Calculated properties

Crystal; Space group; Functional; Result
Mn3O4F2; Cm, monoclinic; r2SCAN+U; "energy above hull 42 meV/atom; density 4.72 g/cm³"
barium indium fluoride (BaInF5); Pmc2_1, orthorhombic; r2SCAN; "energy above hull 32 meV/atom; cohesive energy 4.68 eV/atom; density 5.69 g/cm³"
C18H12CuN6S4; P-1; r2SCAN+rVV10; "energy above hull 289 meV/atom; cohesive energy 5.06 eV/atom; density 1.66 g/cm³"
sodium strontium chloride (Na2Sr3Cl8); C2/m, monoclinic; r2SCAN+rVV10; "energy above hull 105 meV/atom; cohesive energy 4.02 eV/atom; density 2.47 g/cm³"